Simulation summary

DFT (LDA) gives CoNi₂Zn [P4/mmm, tetragonal] a magneto-crystalline anisotropy energy (MAE) per volume (positive values favour an easy axis) of -0.136 MJ/m³, an element-resolved orbital moment for the most magnetic element of 0.079 μ_B and a νH of 0.350.